Calculated properties

1. tetragonal Ba2InO3F (P4/nmm): r2SCAN shear modulus 38 GPa, Young's modulus 100 GPa
2. orthorhombic BaPt5Ga2 intermetallic (Immm): r2SCAN shear modulus 53.4 GPa, Young's modulus 142 GPa, Poisson ratio 0.33, density 14.1 g/cm³, hydrostatic bulk modulus 136 GPa, universal anisotropy index 0.37
3. orthorhombic La2GeN (Cmcm): r2SCAN shear modulus 46.0 GPa, Young's modulus 115 GPa, Poisson ratio 0.25, density 6.62 g/cm³, hydrostatic bulk modulus 73.5 GPa, universal anisotropy index 0.33
4. trigonal sodium zirconium nitride (Na6Zr14N21) (P-3): r2SCAN shear modulus 76 GPa, Young's modulus 191 GPa
5. KSb2O4(PO4) (C2/c): r2SCAN shear modulus 53.7 GPa, Young's modulus 133 GPa, Poisson ratio 0.24, density 4.46 g/cm³, hydrostatic bulk modulus 80.4 GPa, universal anisotropy index 0.40
6. orthorhombic MoPdPt intermetallic (Imm2): r2SCAN shear modulus 125 GPa, Young's modulus 325 GPa, Poisson ratio 0.30, density 14.7 g/cm³, hydrostatic bulk modulus 268 GPa, universal anisotropy index 0.61
7. orthorhombic MnFe4 intermetallic (Fmmm): r2SCAN shear modulus 47 GPa, Young's modulus 123 GPa
8. Ti4ZnC2S (P-6m2): r2SCAN shear modulus 92.4 GPa, Young's modulus 230 GPa, Poisson ratio 0.24, density 4.95 g/cm³, hydrostatic bulk modulus 149 GPa